We ran VASP (HSE06 on PBE+U geometries) on the Sr defect in Ga17In19N36 (layer thickness 20 nm) and found that its trap level above the valence band edge is 0.8015 eV, its nonradiative electron capture barrier is 0.0414 eV and its log₁₀ of the SRH-limited carrier lifetime is -9.50 s.